Formula  Symmetry  System  Method  Remark  Result  observed
Cd1 Mg1 Mo6  P-4m2  periodic 2/2 multilayer  r²SCAN+D3(BJ)-ATM+SOC  doubtful: the average over energy may be far from the value at the Fermi level itself, and can even change the other way  mean density of states in a window of roughly ±0.4 eV centred on EF 0.709 states/eV per atom  -
chalcopyrite CuAlSe2  I-42d  In substituting for Cu, 1 in 10  PBEsol0+SOC  -  calculated width of the largest electronic gap close to EF 1.800 eV; calculated HOMO-LUMO gap 1.800 eV  undoped CuAlSe2 (I-42d): band gap = 2.72 eV (298 K, direct)
Sn4OF6  P212121  (010) surface, 10.7 Å film  DFT (r2SCAN)  -  surface EA 2.2 eV  -
Co7Al3  C2/m  -  DFT (r2SCAN)  81% if the elements aren't told apart  area fraction of the dominant facet family in the Wulff shape 30 %  -
HgCdS2  Pmn21  In on Cd's site, in the growth that favours it most  r²SCAN+rVV10 with HSE06 band edges  -  defect formation energy of the +1 charge state for EF at the valence band edge -0.98 eV; defect formation energy of the 0 charge state for EF at the valence band edge 0.25 eV  -
Al1 La1 Te2  Pm  positive charge carriers (holes)  r²SCAN + SOC  The undoped crystal's own electrons and holes change the coefficient by 10 μV/K or more up to 10¹⁸ per cm³ at 600 K and up to 10¹⁹ at 900 K, and the second set's often at heavier doping and lower temperature too. Those values hang on the gap, and on giving electrons and holes the same relaxation time. r2SCAN usually makes a gap too narrow. HSE06 gives these bands a gap of 0.56 eV  900 K Seebeck coefficient when doped to 1e+18 carriers per cubic centimeter 150 μV K⁻¹; 900 K Seebeck coefficient when doped to 1e+19 carriers per cubic centimeter 301 μV K⁻¹; 900 K Seebeck coefficient when doped to 1e+20 carriers per cubic centimeter 183 μV K⁻¹; 900 K Seebeck coefficient when doped to 1e+21 carriers per cubic centimeter 98 μV K⁻¹  -
Ba1 Mn1 Nd2 S5  I4/mcm  -  DFT (r2SCAN)  -  average on-site harmonic force constant for barium 46 N/m; average on-site harmonic force constant for neodymium 114 N/m; average on-site harmonic force constant for manganese 140 N/m; average on-site harmonic force constant for sulfur 100 N/m  -
C1 Hf2 Si1  P6_3/mmc  -  DFT-PBEsol  without LO-TO splitting  highest phonon wavenumber at q = 0 (without LO–TO splitting) 596 cm⁻¹  -
Ca1 Cu1 Pt1 Si2  I-4m2  +2.4% biaxial strain parallel to (001)  DFT (r2SCAN)  -  lowest zone-center optical phonon frequency (negative if imaginary) 72.18 cm⁻¹  -
Gd5 O1 Sn3  P6_3/mcm  -  DFT (r2SCAN)  -  zz component of the Sn electric-field-gradient tensor in its principal axis system 13.9 ×10²¹ V/m²; electric field gradient asymmetry η at the tin nucleus 0.28; zz component of the O electric-field-gradient tensor in its principal axis system 0.62 ×10²¹ V/m²; electric field gradient asymmetry η at the oxygen nucleus 0.22; absolute value of eQV_zz/h at the oxygen nucleus 0.384 MHz; highest NQR transition frequency for O 0.114 MHz  -
Ag1 Cl8 Pb1 Sr2  P-1  -  r²SCAN+rVV10 shifted to the HSE06 gap  -  static refractive index n(0) 1.98; high-frequency dielectric constant 3.91; index of refraction at 589 nm 2.20; long-wavelength birefringence 0.238; refractive-index anisotropy at 589 nm 0.631; direct absorption onset at α = 1 μm⁻¹ 1.59 eV  -
Ge1 Nb1 Ni6  P-6m2  -  DFT (r2SCAN)  -  absolute value of eQV_zz/h at the germanium nucleus 4.50 MHz; highest NQR transition frequency for Ge 0.749 MHz  -
Hf2 N1 Nb1 Ti1  P4/mmm  -  DFT (r2SCAN)  -  Hf 5d partial density of states at the Fermi level per eV per Hf atom 0.48; Ti 3d partial density of states at the Fermi level per eV per Ti atom 0.60; Nb 4d partial density of states at the Fermi level per eV per Nb atom 0.82; N 2p partial density of states at the Fermi level per eV per N atom 0.022  -
Al8 Fe3 Mg9 O48 Si12  P1  -  r²SCAN+U  -  mean Bader basin volume V_Bader of Mg 5.0 Å3; mean Bader basin volume V_Bader of Fe 9.6 Å3; mean Bader basin volume V_Bader of Al 3.1 Å3; mean Bader basin volume V_Bader of Si 2.8 Å3; mean Bader basin volume V_Bader of O 13.0 Å3  -
Al1 Ga3 N3 P1  P3m1  -  PET-OMat-S (machine-learned potential)  -  lowest zone-center optical phonon frequency (negative if imaginary) 85.14 cm⁻¹  -
Co1 Cu1 La2 N1  P4/mmm  -  DFT (r2SCAN)  -  absorption cross section per unit volume of a small sphere in water from 400 to 700 nm 21 μm²/μm³; absorption cross section per unit volume of a small sphere in water from 700 to 1350 nm 6.6 μm²/μm³  -
Sr4PdO6  R-3c  at 300 K  DFT (r2SCAN)  -  median MFP of heat-carrying phonons 20 nm; median heat-carrier speed 2.8 km s⁻¹; median relaxation time of heat-carrying phonons 6.4 ps  -
(20-21)-oriented Fe3 In1 Si2 surface  P6/mmm  -  DFT (r2SCAN)  -  vacuum work function 4.4 eV  -
Cd1 S2 Se1 Te1 Zn3  Pmm2  -  PET-OMat-S (machine-learned potential)  -  lowest zone-center optical phonon frequency (negative if imaginary) 47.47 cm⁻¹  -
N2 Zr3  R-3m  keeping the Ti3N2 lattice  DFT (r2SCAN)  -  lowest zone-center optical phonon frequency (negative if imaginary) 161.7 cm⁻¹  -
Mo4 S10 Ta1  P1  -  r²SCAN+rVV10  -  Ta 5d electron count per atom (filled states) 3.9; Mo 4d electron count per atom (filled states) 5.1; band center ε_4d − EF of occupied Mo states -3.09 eV; S 3p electron count per atom (filled states) 4.3; band center ε_3p − EF of occupied S states -3.33 eV  -
bismuth diselenide  C2/m  point defect As(Se), 4i site at (0.42, 0, 0.04), under the growth conditions most favorable for the defect  r²SCAN+rVV10 with HSE06 band edges  further charges may be stable  defect formation energy of the +1 charge state for EF at the valence band edge 0.56 eV; defect formation energy of the -1 charge state for EF at the valence band edge 1.54 eV  -
Ag3 La1 Sn2  C2/m  -  DFT (r2SCAN)  -  absorption cross section per unit volume of a small sphere in water from 400 to 700 nm 15 μm²/μm³; absorption cross section per unit volume of a small sphere in water from 700 to 1350 nm 4.9 μm²/μm³  -
P1 Pd1 Tm1  Pnma  -  r²SCAN+rVV10  -  rigidity modulus 73 GPa; modulus of elasticity in tension 185 GPa  -